{"compound": "β-F₂Kr", "space_group": "P4₂/mnm, no. 136", "method": "G0W0+BSE", "binding energy of the first direct exciton [eV]": 4.362, "refractive index at λ = 589 nm from the Bethe–Salpeter equation": 1.600}